1. sodium manganese chloride Na4MnCl5 (space group Cmcm, #63): r2SCAN+U+rVV10 formation energy -1.82 eV/atom
2. MoSi2 (space group Fmmm): DFT (PBE) lattice constant a 4.550 Å, lattice constant b 4.551 Å, lattice constant c 7.873 Å, density 6.198 g/cm³, mean distance to the nearest neighbour 2.604 Å, mean distance from Mo to its 10 nearest neighbours 2.623 Å [lab value: MoSi2 (I4/mmm): density 6.2 g/cm³ (pore-free)]
3. Ta-Re compound Ta2Re (space group I4/mmm, #139): DFT (PBE) density 17.86 g/cm³, energy above competing phases -63 meV/atom, cohesive energy 8.38 eV/atom, states at Fermi level 0.37 per eV per atom
4. sodium lead tin oxide Na2PbSnO3 (space group R3, #146): DFT (r2SCAN) volume 18.3 Å³/atom
5. calcium magnesium fluoride CaMgF4 (space group I4_1/a, #88): r2SCAN, with faces that a learned potential relaxed and DFT didn't formation energy of a 5 nm particle, from slabs that a learned potential relaxed and DFT didn't -3.917 eV per atom
6. Hf-Ti-Cu compound Hf2Ti2Cu (space group I4/mmm, #139): r2SCAN+rVV10 magnetic moment 0.00 μB/atom
7. uranium molybdenum oxide UMoO5 (space group P222_1, #17): r2SCAN+rVV10 formation energy -2.85 eV/atom
8. Zn2GaSbN4 (space group Pc, #7): r2SCAN+D4 formation energy -0.23 eV/atom
9. germanium selenide, 2D sheet, 2L, θ = 180°, Ge atop Ge: rev-vdW-DF2 binding energy of the two layers 0.251 J/m²
10. W-Mo compound WMo (space group P4/nmm, #129): DFT (r2SCAN) density of states within about 0.2 eV of the Fermi level 0.460 states/eV per atom, mean Fermi velocity 5.561 10⁵ m/s
11. hafnium beryllium boride HfBeB (space group P-6m2, #187): DFT (r2SCAN) density 9.76 g/cm³, cohesive energy 6.11 eV/atom, states at Fermi level 0.30 per eV per atom
12. cadmium copper silicide CdCuSi (space group P6_3/mmc, #194): DFT (PBEsol) density of states within about 0.2 eV of the Fermi level 0.387 states/eV per atom, Drude plasma energy (mean over directions) 8.386 eV, Drude plasma energy (in the basal plane) 7.840 eV, Drude plasma energy (along c) 9.383 eV, resistivity times mean free path, ρλ (mean over directions) 7.722 10⁻¹⁶ Ω m², resistivity times mean free path, ρλ (in the basal plane) 8.734 10⁻¹⁶ Ω m²